formula	system	theory	remark	standard deviation over sites of the +1/0 transition level above the valence band edge [eV]
amorphous Si3N4	interstitial Na	DFT-HSE06	this method failed its lab check in oxides; a learned potential made the glass; the carrier often lies away from the defect	0.28